DFT results

Fe$_{2}$Sc$_{2}$O$_{7}$ (space group Fd-3m, #227)
functional: r2SCAN+U
theoretical band gap: 0.00 eV

Y10Sb3Te3 (space group P-62m)
functional: r2SCAN+rVV10
net magnetic moment: 0.00 μB/atom

ZrSnO$_{4}$ (space group Cmmm, #65), conduction-band electrons
functional: r2SCAN with spin–orbit coupling
highest power factor over relaxation time (300 K): 2.6 ×10¹⁰ W/(m K² s)
highest power factor over relaxation time (600 K): 7.3 ×10¹⁰ W/(m K² s)
highest power factor over relaxation time (900 K): 13 ×10¹⁰ W/(m K² s)

KLiO$_{2}$ (space group P6$_{3}$/mmc, #194)
functional: r2SCAN meta-GGA
theoretical least direct gap: 2.17 eV

RbYS$_{2}$ (space group R-3m, #166), H interstitial (H$_{\mathrm{i}}$)
functional: r2SCAN+rVV10 with HSE06 band edges
transition level above valence band (+1/-1): 2.10 eV
transition level below conduction band (+1/-1): 1.16 eV

Hf4AlBi2 (space group I4/mcm)
functional: r2SCAN meta-GGA
mean Bader charge (Hf): 0.91 e
mean Bader charge (Al): -1.19 e
mean Bader charge (Bi): -1.22 e

Y$_{3}$Mo$_{2}$N$_{6}$ (space group I4/mmm, #139)
functional: r2SCAN meta-GGA
volume: 13.1 Å³/atom

Cs$_{2}$Ti$_{5}$O$_{11}$ (space group C2/m, #12)
functional: r2SCAN with spin–orbit coupling
valence spin splitting: 0.00 meV
valence spin splitting coefficient α: 0.00 eV Å
conduction spin splitting: 0.00 meV
conduction spin splitting coefficient α: 0.00 eV Å